Task: estimate the r2SCANh result for chalcopyrite LiInSe2 [I-42d].
Answer: net moment 0.00 μB per atom

Task: estimate the r2SCAN+rVV10 result for orthorhombic Li₂SiTeO₆ [C222₁].
Answer: net moment 0.00 μB per atom